tetragonal Sc-Pd-Ga compound Sc2PdGa (P4/mmm, no. 123) by r²SCAN → electric field gradient Vzz at Sc -1.31 ×10²¹ V/m², ηQ(Sc) 0.90, Sc quadrupolar coupling constant CQ (absolute value) 6.98 MHz, highest Sc NQR frequency 1.36 MHz, electric field gradient Vzz at Pd 2.59 ×10²¹ V/m², ηQ(Pd) 0.00
monoclinic Y(SH)2I (P2_1/m, no. 11) by HSE06 → computed minimum direct band gap 3.12 eV, computed SOC-corrected band gap 2.90 eV, computed minimum vertical band gap in the presence of SOC 2.90 eV